DFT results

BEEF-vdW run on orthorhombic PbSnIn2Au8Sb4 (space group Cmmm, orthorhombic) (remark: doubtful: it includes the strain energy of another functional's geometry) finished: E_mix (ref. Au4InSnSb2 and Au4InPbSb2, both I4/mmm) = -1.755 meV per atom